Computed values

crystal	space group	system	theory	remark	result
rhombohedral potassium erbium oxide (KErO$_2$)	R-3m, no. 166	uniaxial strain ∥ [0001]: +1.6%, transverse dimensions constant	PBEsol	-	net magnetic moment μ 0.75 μB per atom
tetragonal intermetallic MgHfIn$_2$	P4/mmm, no. 123	-	r²SCAN	-	magnitude of e²qQ/h at the Hf site 1617 MHz; Hf NQR frequency ν$_{NQR}$ (highest line) 346 MHz; V$_{zz}$(In) -8.85 ×10²¹ V/m²; In quadrupolar asymmetry parameter η$_Q$ 0.00; magnitude of e²qQ/h at the In site 165 MHz; In NQR frequency ν$_{NQR}$ (highest line) 27.5 MHz
rhombohedral cesium potassium rhenium oxide (CsKRe$_2$O$_8$)	R-3m, no. 166	-	r²SCAN	-	average net Bader charge per Cs atom 0.94 e; average net Bader charge per K atom 0.90 e; average net Bader charge per Re atom 2.90 e; average net Bader charge per O atom -0.95 e
orthorhombic potassium palladium telluride (K$_2$Pd$_3$Te$_4$)	Fmmm, no. 69	-	HSE06	-	calculated direct gap E$_g$^dir 0.90 eV; calculated band gap including spin-orbit coupling 0.58 eV; calculated minimum vertical band gap in the presence of SOC 0.88 eV
film of Pt(001) on NaTaO$_3$(120) (orthorhombic perovskite type)	-	-	r2SCAN+rVV10	this method failed a lab check: a work of adhesion's change between two substrates	reversible work per unit area to separate the interface into two free surfaces 1.06 J/m²; effective work of adhesion min(W$_{sep}$, 2γ_metal) 1.06 J/m²; wetting angle 125 °
monoclinic Ga$_3$AlSeTeS$_4$	Cm, no. 8	-	r²SCAN	-	enthalpy of mixing ΔH$_{mix}$ from the Cm end members Ga$_3$AlSeTe$_5$ and Ga$_3$AlSeS$_5$ 38.75 meV per atom
tetragonal cesium gold selenide (CsAuSe$_2$)	P4/mbm, no. 127	at 1 GPa	MACE-MPA-0+D3(BJ) (machine-learned potential)	-	volume per atom 30.9 Å³ per atom
HfVCr	Imma	-	r²SCAN	-	largest sphere-integrated spin magnetic moment 2.03 μB; average spin splitting in the highest 1 eV of occupied states 0.108 eV; average spin splitting within 1 eV above the conduction band minimum 0.12 eV; highest degree of spin polarisation of an electric current 19 %; ΔE (lowest non-altermagnetic order minus lowest altermagnetic order) 35 meV per magnetic atom
Sr2C3	Fdd2	-	HSE06 with spin–orbit coupling	-	σ$_a$/τ (undoped, 900 K) 0.00025 ×10¹⁸ per Ω m s; intrinsic b-axis conductivity per unit relaxation time (σ$_b$/τ) at T = 900 K 0.00017 ×10¹⁸ per Ω m s; intrinsic c-axis conductivity normalised by the relaxation time τ at 900 K 0.00058 ×10¹⁸ per Ω m s
hexagonal nickel aluminum silicide (Ni$_3$Al$_9$Si)	P6$_3$/mmc, no. 194	-	r²SCAN	-	Re ε$_r$ at 633 nm wavelength -20; dielectric loss factor ε″ at 633 nm wavelength 33
K2SCl6	C2/m	-	r²SCAN	doubtful	conduction-band effective mass 0.51 m_e
orthorhombic barium nitridoborate (Ba$_3$B$_2$N$_4$)	Immm, no. 71	-	r²SCAN	-	Ba 5p orbital occupancy per atom 5.9; occupied Ba 5p band center relative to the valence band maximum -12.09 eV; B 2p orbital occupancy per atom 1.5; occupied B 2p band center relative to the valence band maximum -3.04 eV; N 2p orbital occupancy per atom 4.4; occupied N 2p band center relative to the valence band maximum -2.26 eV
rock-salt magnesium selenide	-	-4.5% uniaxial strain parallel to [111]	LDA	-	strain energy 14.18 meV per atom; tension-positive uniaxial stress -5.026 GPa
Rb2KPuCl6	P21/c	-	HSE06	-	calculated direct gap E$_g$^dir 3.76 eV
monoclinic Cu(SeO$_2$)$_2$(AsF$_6$)$_2$	C2, no. 5	-	r²SCAN	-	Pugh's ratio B/G 2.23; P-wave velocity V$_P$ 2.83 km/s; transverse acoustic velocity 1.50 km/s; mean sound speed 1.67 km/s; θ$_{Debye}$ 205 K; amorphous limit of the lattice thermal conductivity 0.55 W m⁻¹ K⁻¹
Sr2HfBiO6	P-1	-	r²SCAN	-	ρ$_{calc}$ 7.468 g/cc; average nearest-neighbour interatomic distance 2.171 Å; lattice parameter along the a axis 5.888 Å; cell length b 5.889 Å; c lattice constant 5.929 Å; mean bond length between the Sr site and its 12 nearest neighbours 2.981 Å
orthorhombic intermetallic PdPt	Pmmn, no. 59	-	r²SCAN	-	magnetization 0.33 T; P(E$_F$) -37 %
rhombohedral InGeSe	R-3m, no. 166	iodine-for-selenium substitution	HSE06	-	(+/0) level relative to the valence band maximum 0.74 eV; (+/0) level's depth below the conduction band minimum 0.01 eV
rhombohedral strontium tin bromide (SrSn$_3$Br$_8$)	R-3m, no. 166	-	r2SCAN+rVV10 shifted to the HSE06 gap	-	ordinary index n$_o$ at 589 nm (E ⊥ c) 2.31; refractive index for 589 nm light polarised parallel to the c-axis 2.22
monoclinic SrZnB$_2$O$_5$	C2, no. 5	-	r²SCAN	-	Kurtz–Perry effective second-harmonic generation coefficient d$_{KP}$ 1.38 pm/V; maximum SHG coefficient d for parallel pump and harmonic polarizations 2.33 pm/V; nonlinear optical Miller delta δ$_M$ 0.208 pm/V
hexagonal scandium ruthenium phosphide (Sc$_2$Ru$_{12}$P$_7$)	P-6, no. 174	-	anisotropic Eliashberg theory in PBEsol	-	superconducting critical temperature T$_c$ (anisotropic Migdal–Eliashberg) 0.7 K
rhombohedral Sb$_2$O$_3$F$_3$	R32, no. 155	-	r²SCAN	-	lowest principal plasma energy 3.26 eV; ratio of the second-largest to the largest principal plasma energy 0.86; fraction of incident solar radiation absorbed by a flat surface 50 %; plasmonic FOM (−Re ε/Im ε) at 555 nm 0.00; R(555 nm) 3 %
orthorhombic AlGaN$_2$(010) [wurtzite (10-10)] on top of tetragonal SnO$_2$(110)	-	-	r2SCAN+rVV10	-	work per unit area to separate the interface into two free surfaces 1.41 J/m²; shortest distance across the interface 1.83 Å; potential step due to the interface dipole -1.06 eV
ZnMn2O4	Cm	-	r2SCAN+U	-	m$_e$*[010] 0.99 m_e; m$_e$* at 14° from the (100) plane normal 1.7 m_e; effective electron mass at 14° to the c direction 3.3 m_e
trigonal Zn$_3$STe$_2$	P3m1, no. 156	+0.5% uniaxial strain parallel to [1-100]	AK13	-	conduction-band effective mass 0.28 m_e
orthorhombic lanthanum silver bismuth sulfide (La$_2$AgBiS$_5$)	Pnma, no. 62	-	r²SCAN	-	m$_e$*[010] 0.74 m_e; m$_e$*[001] 3.5 m_e; electron effective mass m$_e$* along the a direction 4.0 m_e
monoclinic Zn$_{16}$SbP$_7$N$_{24}$	Pm, no. 6	-	r2SCANh	-	net magnetic moment μ 0.00 μB per atom
monoclinic silver phosphide (Ag$_2$P$_3$)	C2/m, no. 12	-	r²SCAN	-	conduction-band effective mass 0.24 m_e
tetragonal tantalum nickel germanide (Ta$_4$NiGe)	I422, no. 97	-	r²SCAN	-	Ta 5d partial density of states at the Fermi level per eV per Ta atom 0.49; Ni 3d partial density of states at the Fermi level per eV per Ni atom 0.51; Ge 4s partial density of states at the Fermi level per eV per Ge atom 0.006; Ge 4p partial density of states at the Fermi level per eV per Ge atom 0.056
rhombohedral calcium silver telluride (CaAg$_8$Te$_6$)	R-3, no. 148	-	r2SCAN+rVV10	-	E$_{form}$ -0.26 eV per atom
orthorhombic Zn(NH$_2$)F	Pna2$_1$, no. 33	-	TASK	-	calculated difference between the minimum direct gap and the fundamental gap with the TASK functional 0.00 eV
ZrCl	R-3m	holes	HSE06 with spin–orbit coupling	-	S (300 K, doping 1e+18 cm⁻³) -30 μV K⁻¹; S (300 K, doping 1e+19 cm⁻³) -29 μV K⁻¹; S (300 K, doping 1e+20 cm⁻³) -15 μV K⁻¹; S (300 K, doping 1e+21 cm⁻³) 14 μV K⁻¹